[r2SCAN] Sc4Ga3Si (Pmm2): mean formation energy of a set of vacancies = 2.10 eV